Simulation summary

* tetragonal Ag1 Al1 Pd2 (P4/mmm, No. 123): r2SCAN ε″ (interband, 0.5 eV) 42, ε″ (interband, 0.75 eV) 21, ε″ (interband, 1 eV) 14, ε″ (interband, 1.25 eV) 17, ε″ (interband, 1.5 eV) 17, ε″ (interband, 2 eV) 8.5
* cubic Cu<sub>3</sub>TaSe<sub>4</sub>(100)/tetragonal SrO<sub>2</sub>(001): r2SCAN+rVV10 with HSE06 band edges valence band lineup (Cu<sub>3</sub>TaSe<sub>4</sub> measured from SrO<sub>2</sub>) 1.32 eV, conduction band lineup (Cu<sub>3</sub>TaSe<sub>4</sub> measured from SrO<sub>2</sub>) -0.99 eV
* (011)-oriented orthorhombic Au2 Ca1 Ga4 Y1 surface (Amm2, No. 38), outermost layer half a plane of Ca, subsurface Y and, on the other side, outermost layer half a plane of Ca, subsurface Au: r2SCAN mean surface energy γ 1.22 J m-2, directionally averaged mean tensile surface stress f 1.4 N/m
* tetragonal Al1 Pt9 Ta2 (P4/mmm, No. 123): r2SCAN Ta 5d orbital occupancy per atom 3.8, tantalum 5d band centre (filled states only, Fermi level at zero) -4.75 eV, Pt 5d orbital occupancy per atom 8.9, platinum 5d band centre (filled states only, Fermi level at zero) -4.52 eV, Al 3p orbital occupancy per atom 2.2, aluminum 3p band centre (filled states only, Fermi level at zero) -5.36 eV
* (010)-oriented orthorhombic ordered Mg<sub>0.5</sub>Zn<sub>0.5</sub>Se surface (Pmc2<sub>1</sub>, No. 26), slab thickness = 7.1 Å: PBEsol+D3 valence band maximum below the vacuum level 5.96 eV
* orthorhombic Ca2 Ir1 O4 (Cmmm, No. 65): r2SCAN Ir spin moment magnitude (with SOC) 0.43 μB
* La3RuPt (Pnma): r2SCAN heat of formation -0.69 eV atom⁻¹
* hexagonal As1 Au1 C2 Mn4 (P-6m2, No. 187): r2SCAN DOS at the Fermi level (SOC included) 0.14 per eV per atom
* rhombohedral zirconium(IV) telluride (R-3m, No. 166), -0.5% biaxial strain parallel to (0001): rVV10 lowest ω<sub>opt</sub>(Γ) (< 0 if imaginary) 94.01 cm^-1
* monoclinic Cl5 Co1 K1 Mg1 (C2/c, No. 15): r2SCAN+U+rVV10 shifted to the HSE06 gap static index of refraction (electronic only) 1.68, electronic contribution to the dielectric constant 2.81, optical constant n at 589 nm 1.70, birefringence in the long-wavelength limit 0.022, birefringence Δn at 589 nm 0.025, V<sub>d</sub> 42
* orthorhombic Ag9 Ca3 In2 (Immm, No. 71): r2SCAN principal component of the electric field gradient at the indium site 6.64 ×10²¹ V/m², EFG asymmetry parameter η at the In site 0.85, magnitude of the In quadrupole coupling constant 124 MHz, highest In NQR frequency 19.4 MHz
* Y2RhGa3 (Cm): r2SCAN unscreened Drude plasma energy 3.82 eV, lowest principal unscreened plasma frequency 3.31 eV, lowest plasmon frequency 14.14 eV, LSPR quality factor −ε′/ε″ (λ = 633 nm) 0.11, solar absorptivity of the opaque material 43 %, luminous transmittance T<sub>lum</sub> for a 10 nm thin film 28 %